Computed values

Calculations on ordered Hf₀.₇₅Zr₀.₂₅S₂ (space group R3̄m, No. 166) with r2SCAN+rVV10 yield a Pugh's ratio B/G of 1.79, a compressional wave velocity of 3.50 km/s, a shear sound velocity of 1.98 km/s, a mean sound velocity v_m of 2.21 km/s, a T_D of 231 K and a minimum lattice thermal conductivity of 0.51 W/mK.

Calculations on CaF₆InMo (space group P3̄1c, No. 163) with r2SCAN+U yield an average atomic basin volume of calcium from Bader analysis of 12.2 Å³, an average atomic basin volume of indium from Bader analysis of 30.6 Å³, an average atomic basin volume of molybdenum from Bader analysis of 13.3 Å³ and an average atomic basin volume of fluorine from Bader analysis of 17.5 Å³.

Calculations on B2 MnNi (space group Pm3̄m, No. 221) (-0.8% uniaxial strain along [110]) with r²SCAN yield an electronic DOS in a window of about ±0.2 eV centered on the Fermi energy of 0.525 states/eV per atom, a ⟨v_F⟩ of 4.186 10⁵ m/s, a spin polarization around the Fermi energy of -38.84 %, a highest spin magnetic moment among all atomic sites of 3.870 μ_B, an energy difference ΔE with respect to the unstrained lattice of 0.534 meV per atom and a uniaxial stress (+ tensile, − compressive) of -1.257 GPa.

With r2SCAN+U, we obtain for CaInPuCl6 (space group P-31c) a μ_Pu of 4.72 μ_B.

Calculations on BiSb₃Ti₂ (space group Fmm2, No. 42) (+0.5% biaxial strain in the (001) plane) with r²SCAN yield a theoretical energy gap of 0.00 eV.

Calculations on a (0001)-oriented surface of CaGe₂LaNi₂ (space group P3̄m1, No. 164) with RPBE yield a RPBE-calculated nitrogen adsorption energy ΔE_N* of -0.43 eV.

Calculations on Ce on Zn's site in ilmenite-type ZnTiO3 (space group R-3) (in the growth that favours it most) with r2SCAN with HSE06 band edges yield a formation energy (charge +2, Fermi level at VBM) of -5.03 eV, a formation energy (charge +1, Fermi level at VBM) of -2.09 eV and a formation energy (charge 0, Fermi level at VBM) of 2.47 eV.

Calculations on Br₂ClCsCu₂ (space group Cmcm, No. 63) with r2SCAN+rVV10 shifted to the HSE06 gap yield a RI (long-wavelength limit) of 1.87, an optical dielectric constant of 3.48, a refractive index n (λ = 589 nm) of 1.91, a Δn (long-wavelength limit) of 0.024, a birefringence at a wavelength of 589 nm of 0.024 and an Abbe number of 29.

With r2SCAN+rVV10, we obtain for Ru-99 Mossbauer data on Br₆LiRb₂Ru (space group C2/m, No. 12) a Ru isomer shift relative to Ru metal of -0.70 mm/s, a Ru quadrupole coupling constant of 1.33 mm/s, an electric field gradient V_zz at Ru of 17.2 ×10²¹ V/m² and a Ru quadrupolar asymmetry parameter η_Q of 0.36.

With PBEsol+DMFT at 600 K, we obtain for MnZrNbN2 (space group P4/nmm) (double counting: following, bands: pbesol, kelvin: 600) a share of the density of states projected onto magnetic ions at the poorer gap edge in dynamical mean-field theory (0 if there is no gap or a wide band sets it) of 0.00 %.

Calculations on a Te-site vacancy in Be₃Te₄Zn (space group P4̄3m, No. 215) (in the growth that favours it most) with r2SCAN with HSE06 band edges (remark: further charges may be stable) yield a formation energy (charge -4, Fermi level at VBM) of 12.86 eV.

With HSE06, we obtain for a (100)-oriented surface of AgCr₂O₈Sc (space group I4̄m2, No. 119) (terminated by O over O and AgScCr₂O₄, from the bulk band edges) a surface electron affinity of 5.47 eV.